DFT results

DFT-r2SCAN gives MoFe4Pt5 (P4/mmm) a nearest neighbours (Fe–Pt) of 2.68 Å and a nearest neighbours (Mo–Mo) of 2.73 Å.